DFT results

rev-vdW-DF2 gives ScOI [Pmmn] an atomic volume of 23.0 Å3/atom.
r²SCAN+U+rVV10 gives Cs₂VBr₂Cl₄ [I4/mmm] an E above hull of 14 meV/atom and a density of 3.78 g/cc.